Calculated properties

Calculations on VLiO3 (Cmce, No. 64) with r2SCAN+rVV10 yield a total magnetization per formula unit of 0.00 μB.